DFT results

ordered Mg0.5Zn0.5O in R-3m was studied in PBEsol (remark: doubtful), where its mean lattice thermal conductivity at 300 K equals 10.62 W/(m K), its lattice thermal conductivity along the c axis at 300 K equals 9.040 W/(m K) and its mean lattice thermal conductivity at 300 K with a single isotope of each element equals 10.90 W/(m K).